| crystal | space group | theory | result |
|---|---|---|---|
| Ce2 N2 S1 | P-3m1, #164 | r²SCAN | mean Bader basin volume (Ce) 17.2 Å³; mean Bader basin volume (N) 14.3 Å³; mean Bader basin volume (S) 25.8 Å³ |
| Ta1 Zr3 | Cmcm, #63 | r²SCAN | mean Bader basin volume (Zr) 19.3 Å³; mean Bader basin volume (Ta) 29.5 Å³ |
| Br1 Ce1 I2 | P21/m, #11 | r²SCAN+U | mean Bader basin volume (Ce) 21.5 Å³; mean Bader basin volume (I) 44.2 Å³; mean Bader basin volume (Br) 32.7 Å³ |
| Ca3 Mg2 | P4/mbm, #127 | r²SCAN | mean Bader basin volume (Ca) 21.1 Å³; mean Bader basin volume (Mg) 55.7 Å³ |
| C8H14O4 | P21/c, #14 | r²SCAN+rVV10 | mean Bader basin volume (C) 8.0 Å³; mean Bader basin volume (H) 6.8 Å³; mean Bader basin volume (O) 15.2 Å³ |
| Ag1 Ga2 In5 | Cmcm, #63 | r²SCAN | mean Bader basin volume (Ag) 20.9 Å³; mean Bader basin volume (In) 25.4 Å³; mean Bader basin volume (Ga) 19.5 Å³ |
| Br8 Cs1 Pb2 Pd1 | P-1, #2 | r²SCAN+rVV10 | mean Bader basin volume (Cs) 37.9 Å³; mean Bader basin volume (Pb) 25.2 Å³; mean Bader basin volume (Pd) 15.5 Å³; mean Bader basin volume (Br) 34.8 Å³ |
| Ag2Au2Sb | P4/mbm | r²SCAN | mean Bader basin volume (Ag) 16.7 Å³; mean Bader basin volume (Au) 20.8 Å³; mean Bader basin volume (Sb) 24.1 Å³ |
| Ir1 O7 P2 | P-1, #2 | r²SCAN | mean Bader basin volume (Ir) 12.0 Å³; mean Bader basin volume (P) 2.8 Å³; mean Bader basin volume (O) 14.8 Å³ |
| KBeVTe3 | P21/m | r²SCAN+rVV10 | mean Bader basin volume (K) 22.0 Å³; mean Bader basin volume (Be) 3.0 Å³; mean Bader basin volume (V) 12.3 Å³; mean Bader basin volume (Te) 43.1 Å³ |
| Ag2 Se3 Sn1 | Fdd2, #43 | r²SCAN+rVV10 | mean Bader basin volume (Ag) 21.7 Å³; mean Bader basin volume (Sn) 21.2 Å³; mean Bader basin volume (Se) 31.0 Å³ |
| Cu1 Hf2 Si2 | C2/m, #12 | r²SCAN | mean Bader basin volume (Hf) 14.5 Å³; mean Bader basin volume (Cu) 13.9 Å³; mean Bader basin volume (Si) 18.0 Å³ |
| LiN3·H2O | P63/mcm, #193 | r²SCAN | mean Bader basin volume (Li) 3.2 Å³; mean Bader basin volume (O) 17.8 Å³; mean Bader basin volume (N) 13.9 Å³; mean Bader basin volume (H) 2.1 Å³ |
| C9H10N4O4 | P-1, #2 | r²SCAN+rVV10 | mean Bader basin volume (C) 9.4 Å³; mean Bader basin volume (H) 5.7 Å³; mean Bader basin volume (O) 15.9 Å³; mean Bader basin volume (N) 10.0 Å³ |
| hexagonal CuS | - | r²SCAN | mean Bader basin volume (Cu) 13.2 Å³; mean Bader basin volume (S) 20.3 Å³ |
| As4 Hf1 Ni3 Pd1 Ti1 Zr1 | Pm, #6 | r²SCAN | mean Bader basin volume (Hf) 13.4 Å³; mean Bader basin volume (Zr) 13.6 Å³; mean Bader basin volume (Ti) 10.2 Å³; mean Bader basin volume (Ni) 13.1 Å³; mean Bader basin volume (Pd) 17.7 Å³; mean Bader basin volume (As) 20.4 Å³ |
| Br4 Cl2 Tc1 Tl2 | C2/m, #12 | r²SCAN+rVV10 | mean Bader basin volume (Tl) 30.0 Å³; mean Bader basin volume (Tc) 13.1 Å³; mean Bader basin volume (Br) 31.7 Å³; mean Bader basin volume (Cl) 27.4 Å³ |
| Ce1 Zn3 | Cmcm, #63 | r²SCAN | mean Bader basin volume (Ce) 21.8 Å³; mean Bader basin volume (Zn) 18.4 Å³ |
| Pd1 Pt1 Se4 | P2/m, #10 | r²SCAN+rVV10 | mean Bader basin volume (Pd) 15.9 Å³; mean Bader basin volume (Pt) 17.9 Å³; mean Bader basin volume (Se) 22.0 Å³ |
| Au1 Sb2 | P-3m1, #164 | r²SCAN+rVV10 | mean Bader basin volume (Au) 23.6 Å³; mean Bader basin volume (Sb) 24.9 Å³ |
| CaRh3 | C2/m | r²SCAN | mean Bader basin volume (Ca) 12.7 Å³; mean Bader basin volume (Rh) 18.7 Å³ |
| As4 Ba2 Pt3 Rh1 | P-4m2, #115 | r²SCAN | mean Bader basin volume (Ba) 23.6 Å³; mean Bader basin volume (Rh) 19.6 Å³; mean Bader basin volume (Pt) 22.4 Å³; mean Bader basin volume (As) 18.8 Å³ |
| Ca2Au3Al2 | Cmcm | r²SCAN | mean Bader basin volume (Ca) 13.9 Å³; mean Bader basin volume (Au) 34.1 Å³; mean Bader basin volume (Al) 9.6 Å³ |
| Fe2 Ge7 Sc3 | Cmmm, #65 | r²SCAN | mean Bader basin volume (Sc) 11.8 Å³; mean Bader basin volume (Fe) 13.8 Å³; mean Bader basin volume (Ge) 20.2 Å³ |
| Cr5Se6S2 | P-3m1 | r²SCAN | mean Bader basin volume (Cr) 10.2 Å³; mean Bader basin volume (Se) 26.2 Å³; mean Bader basin volume (S) 25.2 Å³ |
| Pd6 Pt2 Sn1 | C2/m, #12 | r²SCAN | mean Bader basin volume (Pd) 15.1 Å³; mean Bader basin volume (Pt) 17.2 Å³; mean Bader basin volume (Sn) 14.2 Å³ |
| In3 Sb1 Zr12 | Pmmm, #47 | r²SCAN | mean Bader basin volume (Zr) 20.0 Å³; mean Bader basin volume (In) 29.1 Å³; mean Bader basin volume (Sb) 31.1 Å³ |
| In6 La1 Ni6 | Immm, #71 | r²SCAN | mean Bader basin volume (La) 20.6 Å³; mean Bader basin volume (Ni) 14.4 Å³; mean Bader basin volume (In) 18.8 Å³ |
| Ba2 O3 Sr1 | Fddd, #70 | r²SCAN | mean Bader basin volume (Ba) 24.4 Å³; mean Bader basin volume (Sr) 17.7 Å³; mean Bader basin volume (O) 17.5 Å³ |
| RuIr2 | Immm | r²SCAN | mean Bader basin volume (Ru) 12.7 Å³; mean Bader basin volume (Ir) 14.6 Å³ |
| Hf1 Pd1 Zr1 | P4/nmm, #129 | r²SCAN | mean Bader basin volume (Hf) 17.2 Å³; mean Bader basin volume (Zr) 17.6 Å³; mean Bader basin volume (Pd) 22.9 Å³ |
| C5H4INO | Pna21, #33 | r²SCAN+rVV10 | mean Bader basin volume (C) 10.4 Å³; mean Bader basin volume (H) 5.5 Å³; mean Bader basin volume (O) 18.0 Å³; mean Bader basin volume (N) 14.7 Å³; mean Bader basin volume (I) 42.1 Å³ |